First-principles data

crystalline AlMo on top of amorphous ZrO2
functional: r²SCAN with HSE06 band edges
remark: a learned potential made the glass; doubtful
p-SBH: 4.125 eV

Am2Se2S [Cmcm]
functional: r²SCAN+rVV10
density of states at the Fermi level: 0.86 per eV per atom

Al2 Ba1 S6 Si1 [P1]
functional: r2SCAN meta-GGA
highest thickness-shear piezoelectric coupling K²: 5.2 %
maximum effective transverse piezoelectric coefficient e31,f: 0.38 C m⁻²
maximum thin-film energy harvesting figure of merit: 1.4 GPa

Ag2 F8 Na1 Sn1 [P2/m]
functional: r²SCAN+rVV10
electron density-of-states effective mass: 22 mₑ
Nc at 300 K: 2.7e+21 cm^-3
energy separation to the next conduction band of the same spin: 1.85 eV
hole eff. mass: 36 mₑ
hole DOS mass mdh: 21 mₑ
effective valence band density of states (300 K): 2.5e+21 cm^-3

film of BaWO4(001) on InP(110), coincidence cell 2
functional: r²SCAN+rVV10
interfacial work of separation: 0.563 J m-2
shortest nearest-neighbor distance across the interface: 2.31 Å
interface dipole: -0.821 eV

Au1 Zn5 [Amm2]
functional: TPSS
D(E) averaged from about 0.2 eV below to about 0.2 eV above EF: 0.181 states/eV per atom

ThOPo [P4/nmm], sheet, 1 layer
functional: HISS
theoretical minimum direct band gap: 1.726 eV
directionally averaged hole effective mass (harmonic mean): 0.252 mₑ

Au1 Pd1 V1(100) [I4mm], 11.0 Å film
functional: HSE06 hybrid DFT
D(E) averaged from about 0.2 eV below to about 0.2 eV above EF: 0.609 states/eV per atom

Cr1 Fe2 Rh1 [Pmm2]
functional: r2SCAN meta-GGA
partial DOS of Cr 3d states at EF per eV and Cr atom: 0.92
partial DOS of Fe 3d states at EF per eV and Fe atom: 0.77
partial DOS of Rh 4d states at EF per eV and Rh atom: 0.58

As1 F8 Sb1 [P2_1/m]
functional: r²SCAN+rVV10
remark: has imaginary modes
softest phonon mode frequency (negative if unstable): -38 cm-1
phonon cut-off frequency ν_max: 739 cm-1
highest longitudinal-optic mode frequency at the Brillouin zone centre: 739 cm-1

B1 Fe6 Ge2 [P-62m]
functional: r2SCAN meta-GGA
net magnetization: 1.56 T
P(EF): -72 %

BaPdO3 [P63mc]
functional: HSE06 hybrid DFT
theoretical minimum direct band gap: 3.659 eV

Ga2 Sc2 Zn15 [R-3m]
functional: r2SCAN meta-GGA
plasma frequency: 4.31 eV
√⟨v_F²⟩: 6.82 ×10⁵ m/s
ρ0λ product: 19.2 ×10⁻¹⁶ Ω m²
minimum unscreened plasma frequency: 4.03 eV
largest principal plasma frequency: 4.82 eV
best-axis ρλ: 16.7 ×10⁻¹⁶ Ω m²

Ag3 Au5 [Amm2]
functional: r2SCAN meta-GGA
lowest zone-center optical phonon frequency (negative if imaginary): 47.40 cm-1

Al4 Ge2 La1 Rh1 [P4/mmm]
functional: r2SCAN meta-GGA
volume per atom: 18.7 Å^3/atom

HfSi(210) contact on CaPtF6(10-11)
functional: r²SCAN+rVV10 with HSE06 band edges
remark: this method failed a lab check: a barrier's change between two metals on one substrate
n-SBH: 1.83 eV
p-SBH: 2.82 eV

Mo1 Ta2 W4 [R-3m]
functional: r2SCAN meta-GGA
450 nm reflectance: 52 %
550 nm reflectance: 56 %
633 nm reflectance: 58 %
650 nm reflectance: 59 %

As2 Nb1 [C2/m]
functional: r²SCAN+SOC
remark: The undoped crystal's own electrons and holes change the coefficient by 10 μV/K or more up to 10²⁰ per cm³ at 300 K, up to 10²¹ at 600 K and up to 10²¹ at 900 K, and the second set's often at heavier doping and lower temperature too. Those values, of which some even have their sign reversed, hang on the overlap, and on giving electrons and holes the same relaxation time. r2SCAN can close a real gap. HSE06 gives these bands no gap
undoped electrical conductivity over relaxation time at 300 K: 21 ×10¹⁸ per Ω m s
undoped electrical conductivity over relaxation time at 600 K: 28 ×10¹⁸ per Ω m s
undoped electrical conductivity over relaxation time at 900 K: 37 ×10¹⁸ per Ω m s

Al3 Au2 Cu2 Ga1 Ta16 [I422]
functional: PET-MAD-S 1.6 (machine-learned potential)
Voigt–Reuss–Hill shear modulus: 99.61 GPa
VRH Young's modulus: 254.2 GPa
ω_max(Γ) of the simulation cell: 439.1 cm-1
mixing enthalpy with respect to P422 Ta8CuAuGa2 and P422 Ta8CuAuAl2: -3.602 meV per atom
polycrystalline Poisson's ratio ν (Hill average): 0.276
isotropic aggregate VP: 4.704 km/s

In1 La1 Pd1 Pt1 [R3m]
functional: r2SCAN meta-GGA
spectral position of the reflectivity minimum: 440 nm
reflectance at the dip minimum: 40 %

anatase TiO2, interstitial oxygen, in the growth that favours it most
functional: r²SCAN with HSE06 band edges
remark: further charges may be stable
E_form at the VBM (q = +1): 1.83 eV
E_form at the VBM (q = 0): 2.52 eV
E_form at the VBM (q = -1): 5.35 eV
E_form at the VBM (q = -2): 7.95 eV

Mn1 Rh4 Ti5 [P4/mmm]
functional: r2SCAN meta-GGA
modulus of rigidity (G): 73.0 GPa
E-modulus: 195 GPa
Poisson's ratio σ: 0.33
density: 8.14 g/cm³
bulk modulus (K): 195 GPa
universal elastic anisotropy index: 0.31

Na2ReBr6 [R-3]
functional: r²SCAN+rVV10
volume per atom: 28.4 Å^3/atom

2H-SiC, phosphorus-for-silicon substitution
functional: HSE06 hybrid DFT
remark: further charges may be stable
ε(+1/0) − Ev: 3.11 eV
Ec − ε(+1/0): 0.05 eV
observed: SiC (6H, P63mc): defect level below the conduction band 110 meV (for P, donor, quasicubic (k1, k2) sites unresolved, P-implanted and annealed layer, electrical measurements)